DFT results

## LaMgAuZn2 in Imm2
r2SCAN meta-GGA results
elastic stiffness constant C44: 36.7 GPa
elastic stiffness constant C55: 37.3 GPa
elastic stiffness constant C66: 23.1 GPa

## Sm2Fe2O3Se2 in I4/mmm
r2SCAN meta-GGA results
average spin moment per Fe atom including induced moments: 4 Bohr magnetons

## KLiAg2Cl4 in I222
r2SCAN+rVV10 results
Bader volume averaged over K sites: 20.0 Å^3
Bader volume averaged over Li sites: 3.5 Å^3
Bader volume averaged over Ag sites: 21.4 Å^3
Bader volume averaged over Cl sites: 29.7 Å^3

## Mg2IrCu in Fm-3m
r2SCAN meta-GGA results
remark: metallic, and in good metals electrons carry most of the heat
bulk modulus divided by modulus of rigidity: 3.76
longitudinal wave velocity: 4.26 km s⁻¹
transverse acoustic velocity: 1.89 km s⁻¹
vm: 2.13 km s⁻¹
ΘD: 258 K
amorphous limit of the lattice thermal conductivity: 0.74 W/mK

## Ti2PdC in R-3m
r2SCAN meta-GGA results
mean Bader charge on titanium atoms: 1.54 e
mean Bader charge on palladium atoms: -1.08 e
mean Bader charge on carbon atoms: -2.00 e

## Nb2Mn in I4/mmm
r2SCAN meta-GGA results
ΔHf: 0.06 eV atom⁻¹

## CuCdAuSiTe4 in I-4, temperature: 300, bands: hse06, carriers: electrons, doping: 19
strained cells' levels (r2SCAN, without spin-orbit coupling) results
electron deformation potential: 6.2 eV

## C14H11CrNO2 in P-1
r2SCAN+rVV10 results
N 2p electron count per atom (filled states): 3.1
DOS-weighted average of E − E_VBM over occupied N 2p states: -5.52 eV
H 1s electron count per atom (filled states): 0.6
DOS-weighted average of E − E_VBM over occupied H 1s states: -6.98 eV
Cr 3d electron count per atom (filled states): 5.1
DOS-weighted average of E − E_VBM over occupied Cr 3d states: -1.38 eV

## C9H18N2O2 in P-1
r2SCAN+rVV10 results
volume per atom: 8.0 Å3/atom

## Ac2MgMnS5 in Cmc21
r2SCAN meta-GGA results
electron effective mass for density of states calculations: 0.56 m_0
effective conduction band density of states (300 K): 1.1e+19 cm^-3
ΔE to next CB (same spin): 0.70 eV
hole effective mass: 6.1 m_0
hole DOS effective mass: 4.2 m_0
effective density of states in the valence band at 300 K: 2.1e+20 cm^-3

## NaV(HPO4)2 in C2/c
r2SCAN+U results
calculated band gap: 1.77 eV

## Ni5Ga2P in Pbam
HSE06 hybrid DFT results
calculated band gap: 0.00 eV

## CsKMoO4 in P21/m
r2SCAN shifted to the HSE06 gap results
refractive index along the b axis at 589 nm: 1.70
n (λ = 589 nm, E at 6° to c): 1.72
refractive index n for 589 nm light polarised nearly normal to the b–c plane: 1.73

## BaSrCdAsP in Cmc21
r2SCAN+rVV10 results
volume per atom: 29.0 Å3/atom

## Al6C3N2 in R-3m
r2SCAN meta-GGA results
compressive thermal stress along a per unit temperature rise in a fixed cell at 300 K: 2.2 MPa/K
thermal pressure coefficient along the b axis at 300 K: 2.2 MPa/K
∂Pc/∂T at constant strain at 300 K: 2.8 MPa/K

## boron nitride in P63mc
HSE06 hybrid DFT results
net magnetic moment μ: 0.00 μB/atom

## (310) barium squarate surface in I4/mcm, O (out of CO2) termination above half a layer of Ba, CO (out of CO2) and C
r2SCAN meta-GGA results
occupied surface-state energy relative to the VBM: 0.53 eV
E_CBM − ESS (lowest unoccupied surface state): 0.11 eV
direction-averaged surface stress (tensile positive): -0.1 N/m

## YbCu3Fe4O12 in Im-3
r2SCAN+U results
principal component of the electric field gradient at the copper site: -13.0 ×10²¹ V/m²
asymmetry parameter η of the Cu EFG tensor: 0.31
Cu quadrupolar coupling magnitude: 69.2 MHz
highest pure quadrupole resonance frequency of copper: 35.1 MHz
principal component of the electric field gradient at the iron site: -0.99 ×10²¹ V/m²
asymmetry parameter η of the Fe EFG tensor: 0.30

## Li4FeRuO6 in C2
r2SCAN+U results
electron effective mass for density of states calculations: 9.0 m_0
effective conduction band density of states (300 K): 6.8e+20 cm^-3
ΔE to next CB (same spin): 0.24 eV
hole effective mass: 5.9 m_0
hole DOS effective mass: 8.7 m_0
effective density of states in the valence band at 300 K: 6.5e+20 cm^-3

## TeO3(01-12)/tetragonal HfO2(001) stack
r2SCAN+rVV10 results
work of separation: 2.62 J m⁻²
minimum distance across the interface d_min: 1.91 angstrom
interface dipole: 1.35 eV

## Hf2I3Br3 in P-62m
r2SCAN+rVV10 results
mean Bader charge on hafnium atoms: 1.76 e
mean Bader charge on iodine atoms: -0.53 e
mean Bader charge on bromine atoms: -0.65 e

## Mg4Hf3VN8 in R-3m, j: 0.1, double counting: fixed, bands: r2scan, kelvin: 600
r2SCAN+DMFT at 600 K with J = 0.1 eV and a fixed double counting results
magnetic-ion PDOS normalized to the total DOS at the poorer DMFT gap edge (0 when the gap is absent or determined by a wide band): 0.00 %

## InGaAsP in R3m
r2SCAN+rVV10 results
bulk modulus divided by modulus of rigidity: 1.83
longitudinal wave velocity: 4.92 km s⁻¹
transverse acoustic velocity: 2.77 km s⁻¹
vm: 3.08 km s⁻¹
ΘD: 318 K
amorphous limit of the lattice thermal conductivity: 0.70 W/mK

## Ni15IrGe4 in P4/mmm
r2SCAN meta-GGA results
volume magnetization μ0M: 0.25 T
spin polarization ratio at the Fermi level: -51 %

## La3Au3Ga in C2/m
r2SCAN meta-GGA results
volume per atom: 26.0 Å3/atom

## corundum-type diiridium trioxide
r2SCAN meta-GGA results
ΔHf: -0.48 eV atom⁻¹

## NbSeS in P-3m1
r2SCAN+D4 results
exfoliation energy: 18.8 meV/Å^2
non-dispersion part of the exfoliation energy: 5.54 meV/Å^2

## CoAlB in Imma, no spin
r2SCAN meta-GGA results
crystallographic density Dx: 5.13 g/cc
E_coh: 5.04 eV atom⁻¹
DOS(EF): 0.285 per eV per atom

## LaYMg14 in P-6m2
r2SCAN meta-GGA results
hyperbolic window width: 0.00 eV
mean interband ε″ (800–2500 nm): 61

## double perovskite Ca2AlNbO6
GW (G₀W₀@r2SCAN) results
calculated band gap: 5.73 eV

## LuNi2SiH in Cmcm
r2SCAN meta-GGA results
H quadrupolar coupling magnitude: 0.062 MHz
highest pure quadrupole resonance frequency of hydrogen: 0.047 MHz

## CsAlTe3 in P21/c
r2SCAN with spin–orbit coupling results
hole-band spin splitting: 0.00 meV
k-linear spin-splitting coefficient of the valence band: 0.00 eV Å
spin-orbit-induced spin splitting in the conduction band: 0.00 meV
SOC-induced spin-splitting parameter α (conduction band): 0.00 eV Å